Simulation summary

Ta4Ga2CN (space group P-3m1) was studied in r2SCAN, where its states at the Fermi level equals 0.28 per eV per atom.
Within r2SCAN, Sr₃Zn₄Ge₄ (space group Immm, #71) is found to have a bulk modulus of 57 GPa.
Hf₂TaTe₆ (space group C2/m, #12) was studied in optB88-vdW, where its density of states within about 0.2 eV of the Fermi level equals 0.467 states/eV per atom.
Within r2SCAN+U, CaV(BO3)2 (space group P-1) (at 600 K) is found to have a median free path (heat carriers) of 7.7 nm, a median speed (heat carriers) of 4.0 km/s and a median lifetime (heat carriers) of 1.7 ps.
Within r2SCAN+rVV10, Ti₂N (111) (anti-rutile type) covered by Ca (111) is found to have a work of separation of 1.46 J/m², a work of adhesion (at most twice the metal's surface energy) of 1.12 J/m², a contact angle of 0 degrees and a spacing of 2.55 Å.
Within r2SCAN, Ba2Au3ZnGe4 (space group P-4m2) is found to have a field gradient Vzz (Ba) of 4.27 ×10²¹ V/m², a field gradient's asymmetry (Ba) of 0.50, a quadrupole coupling size (Ba) of 24.4 MHz, a highest NQR line (Ba) of 12.7 MHz, a field gradient Vzz (Zn) of -2.39 ×10²¹ V/m² and a field gradient's asymmetry (Zn) of 0.00.
Within r2SCAN+rVV10, glassy arsenic-phosphorus-selenium (17 at.% As, 8 at.% P and 75 at.% Se) (remark: a learned potential made the glass) is found to have a density of 4.228 g/cm³, a Young's modulus of 14.8 GPa, a mean coordination of 2.27, a mean bond length of 2.373 Å and a formation energy of 0.0186 eV/atom.
A nearest-neighbor F_{O}–Hf_{Al} pair in theta-Al₂O₃ was studied in HSE06, where its binding energy (positive if they attract) (Fermi level at the valence band's top) equals -0.88 eV, its binding energy (positive if they attract) (Fermi level at mid-gap) equals -0.88 eV, its binding energy (positive if they attract) (Fermi level at the conduction band's bottom) equals 1.67 eV and its binding energy (positive if they attract) (between neutral defects) equals 1.44 eV.
WMoPd₄ (space group P4/mmm, #123) (+3% shear deformation between [001] and [110]) was studied in MACE-MPA-0 (machine-learned potential), where its energy relative to the unstrained cell equals 4.497 meV/atom and its shear stress equals 3.129 GPa.
Ni3InTe2 (space group I4/mmm) was studied in HSE06, where its calculated band gap equals 0.00 eV.
NiCu₂In₄ (space group R3̄m, #166) (at the lattice parameters of NiAu₂In₄) was studied in r2SCAN+rVV10, where its calculated band gap equals 0.00 eV.
Within r2SCAN+U, Ca₄Ni₃CoSi₈O₂₄ (space group P2, #3) is found to have a magnetisation of 0.027 T.